{"formula": "Cd2Pd3O8", "sg": "R-3m", "xc": "DFT-HSE06", "calculated band gap [eV]": 2.57}
{"formula": "V5Ga3", "sg": "I4/mcm", "xc": "DFT-r2SCAN", "calculated band gap [eV]": 0.00}
{"formula": "GaV3O8", "sg": "Cm", "xc": "DFT-HSE06", "calculated band gap [eV]": 2.19}
{"formula": "Na3AgAu2F6", "sg": "C2/m", "xc": "SCAN0", "calculated band gap [eV]": 3.99}
{"formula": "PbGe6Si", "sg": "P3m1", "xc": "mBEEF", "calculated band gap [eV]": 0.00}
{"formula": "Rb2CdF4", "sg": "I4/mmm", "xc": "LDA (VWN)", "calculated band gap [eV]": 3.57}
{"formula": "hocartite (Ag2FeSnS4)", "xc": "DFT-HSE06", "calculated band gap [eV]": 1.71}
{"formula": "Ba2V3O9", "sg": "P21", "case": "(001)-plane biaxial strain: +1%", "xc": "DFT-HSE06", "calculated band gap [eV]": 2.93}